Computed values

Br2ClNY2 (C2/m) by r2SCAN+rVV10 -> hole mass along the b-axis 0.96 m_0
ScSi/InGaP2(110) by r²SCAN -> specific interface energy γ_i 0.16 J m-2
Immm Nb3B4(101) on Ia-3 Lu2O3(110) by r2SCAN+rVV10 -> minimum atom–atom distance between film and substrate 1.97 Å, dipole-induced potential shift at the interface 1.78 eV
Te3SeO8 (P-1), Cl on O's site, site 2i at 0.32 0.36 0.07 by r2SCAN+rVV10 with HSE06 band edges (remark: further charges may be stable) -> zero-phonon line for hole capture in charge state 0 2.21 eV, Franck–Condon shift for hole capture at charge 0 1.36 eV, average phonon energy for hole capture in charge state 0 39 meV, E_em (radiative h⁺ capture, initial charge 0) 0.85 eV, spectral width of the emission at T = 300 K (h⁺ capture, initial q = 0) 0.68 eV
HfNiGa (P-62m), (11-20) surface, ending in half a plane of Ga over 2 Hf by r²SCAN -> workfunction 3.41 eV
NaP3 (C2/m) by r2SCANh -> calculated E_g (direct) 1.097 eV, median photon energy of the optical transitions 1.965 eV
ordered Mg0.4Hg0.2Zn0.4Se (R3m) by HSE03 -> calculated VBM–CBM gap 1.31 eV
C26H36NiO4P2 (P-1) by r2SCAN+rVV10 -> μ_0M 0.037 T
EuHgSn (P63mc) by r²SCAN -> CIELAB lightness L* 84, a* coordinate in CIELAB color space -4, color parameter b* 2, metric chroma C*_ab 4
IKO6Sr2 (R-3), under biaxial strain of -1.5% in the (11-20) plane by GGA-PBEsol -> lowest zone-centre optic mode frequency (negative when imaginary) 88.37 cm⁻¹, mean clamped-ion dielectric constant 3.354, isotropically averaged refractive index n(λ → ∞) 1.831
Ti(10-10)/α-In2Se3 monolayer (octahedral In down) junction by r2SCAN+rVV10 with HSE06 band edges (remark: the sheet didn't stay whole; this method failed a lab check: a barrier's change between two contacts, against spectra) -> Φ_Bn -0.284 eV, Φ_Bp 1.82 eV
tetragonal InGaAs2(112) [zincblende (110)] deposited on tetragonal CdSnAs2(110), fit 3 by r2SCAN+rVV10 with HSE06 band edges (remark: not checked against measurements) -> valence-band edge of InGaAs2 above that of CdSnAs2 -0.01 eV, conduction-band edge of InGaAs2 above that of CdSnAs2 0.36 eV
La2RhAl3 (P63/mmc) by r²SCAN -> bare intraband plasma frequency ħω_p 3.02 eV, unscreened plasma energy (minimum over polarisation directions) 2.88 eV, lowest plasmon energy ħω_pl 13.34 eV, opaque-surface solar absorptance α_sol 42 %, daylight transmittance of a 10 nm film 18 %, width of the hyperbolic frequency range 0.00 eV
ordered MgSe0.75S0.25 (Pmn21), substitutional N impurity at the Se site, 4b site (0.25, 0.33, 0.12) by r2SCAN+rVV10 with HSE06 band edges -> number of unpaired electrons (q = 0) 1, number of unpaired electrons (q = -1) 0.00
GaIrNb14 (Cmmm) by r²SCAN -> reflectivity at 450 nm 55 %, reflectivity at 550 nm 62 %, reflectivity at 633 nm 65 %, reflectivity at 650 nm 66 %
Ag3BiSe4 (I-42m) by PBEsol with spin–orbit coupling -> T_c using a Morel–Anderson pseudopotential μ* of 0.10 1.2 K, T_c using a Morel–Anderson pseudopotential μ* of 0.16 0.54 K
podlesnoite (BaC2Ca2F2O6) by r²SCAN -> single-axis rms displacement u_rms (Ba, 298 K) 0.094 Å, single-axis rms displacement u_rms (Ca, 298 K) 0.086 Å, single-axis rms displacement u_rms (C, 298 K) 0.086 Å, single-axis rms displacement u_rms (O, 298 K) 0.104 Å, single-axis rms displacement u_rms (F, 298 K) 0.110 Å
AlAsIn2P2 (P-3m1) by PET-MAD-S 1.6 (machine-learned potential) -> elastic stiffness coefficient c44 50.19 GPa, Poisson's ratio (Voigt–Reuss–Hill average) 0.274, polycrystalline longitudinal sound velocity 5.038 km s⁻¹, polycrystalline shear wave velocity 2.813 km s⁻¹, Debye temperature Θ_D from the average sound velocity 344.6 K
BeCl5Tl3 (I4/mcm) by r2SCAN+rVV10 shifted to the HSE06 gap -> long-wavelength limit of the optical refractive index n_∞ 2.02, electronic dielectric constant 4.08, real part of the complex refractive index at 589 nm 2.08, long-wavelength birefringence 0.024, birefringence at a wavelength of 589 nm 0.028, ν_d 24
AgSb2Y (P4/nmm) by r²SCAN -> ⟨V_Bader⟩(Y) 16.7 Å^3, ⟨V_Bader⟩(Ag) 20.3 Å^3, ⟨V_Bader⟩(Sb) 30.7 Å^3
BiCaSc (I4/mmm) by r2SCAN+rVV10 (remark: metallic, and in good metals electrons carry most of the heat) -> bulk-to-shear modulus ratio 1.55, v_l 4.01 km s⁻¹, speed of sound (transverse waves) 2.36 km s⁻¹, mean sound velocity v_m 2.62 km s⁻¹, Debye temperature θ_D 255 K, theoretical minimum κ_L 0.52 W/mK
Fe6MgSn6 (P6/mmm) by r²SCAN -> number of electrons in occupied 3d states per Fe atom 6.8, mean energy of the filled iron 3d states measured from the Fermi level -2.88 eV, number of electrons in occupied 5s states per Sn atom 1.5, mean energy of the filled tin 5s states measured from the Fermi level -8.01 eV, number of electrons in occupied 5p states per Sn atom 3.1, mean energy of the filled tin 5p states measured from the Fermi level -3.85 eV
bridgmanite (MgO3Si) (Pnma), Si vacancy by r2SCAN with HSE06 band edges -> spectral width of the emission at T = 300 K (e⁻ capture, initial q = -3) 0.92 eV
antiperovskite Pr3AlC (Pm-3m) by r²SCAN -> principal EFG component V_zz at the Al site 0.00 ×10²¹ V/m², principal EFG component V_zz at the C site 0.00 ×10²¹ V/m²